Calculated properties

[PET-MAD-S 1.6 (machine-learned potential)] monoclinic Nb2PdSe4 (No. 12): unit cell volume (Z = 2) = 281.1 Å³
[HSE06] triclinic Zn2SnGeP4 (No. 1): unit cell volume = 513.1 Å³, number of formula units Z = 3, volume per atom = 21.38 Å³
[MACE-MPA-0 (machine-learned potential)] tetragonal NiPtSi4 (No. 123): unit cell volume (Z = 1) = 89.88 Å³
[PBEsol] tetragonal AgCdSn (No. 107): unit cell volume = 127.2 Å³, number of atoms in the cell = 6
[r²SCAN+SOC] tetragonal Zr4TiZn (No. 123): unit cell volume (Z = 1) = 124.4 Å³, volume per atom = 20.73 Å³
[r²SCAN+rVV10] tetragonal SrInSn2 (No. 140): unit cell volume = 459.2 Å³, number of atoms in the cell = 16, volume per atom = 28.70 Å³
[r2SCAN] monoclinic Sr4FeO6 (No. 15): unit cell volume = 642.0 Å³, number of atoms in the cell = 44
[PET-OMat-S (machine-learned potential)] HgZr2Mo (P4/mmm): unit cell volume = 81.79 Å³, number of atoms in the cell = 4
[SevenNet-l3i5 (machine-learned potential)] triclinic Cu2SnSiF12 (No. 2): unit cell volume = 205.3 Å³, number of atoms in the cell = 16
[r2SCAN] LiAuH2 (R-3m): unit cell volume (hexagonal axes) = 127.2 Å³, number of atoms in the cell = 12
[r2SCAN] tetragonal Cd3FeSe4 (No. 115): unit cell volume (8 atoms) = 218.2 Å³
[r²SCAN+rVV10] monoclinic IrWSe5 (No. 4): unit cell volume (28 atoms) = 630.3 Å³
[rMS-RPBEl] tetragonal Cs2N3I (No. 127): unit cell volume = 431.7 Å³, number of formula units Z = 2
[r2SCAN] orthorhombic Sc2PtSi (No. 38): unit cell volume (8 atoms) = 148.7 Å³
[PET-OMat-S (machine-learned potential)] tetragonal In3NAs2 (No. 119): unit cell volume = 292.3 Å³, number of atoms in the cell = 12
[LDA] rhombohedral Ca3Cu7Zn2 (No. 166): unit cell volume (hexagonal axes) = 543.0 Å³, number of atoms in the cell = 36